Calculated properties

Ag2GeO4 (space group Fddd) by r2SCAN → hole mass (along c) 0.94 m_e, hole mass (along a) 2.5 m_e, hole mass (along b) 22 m_e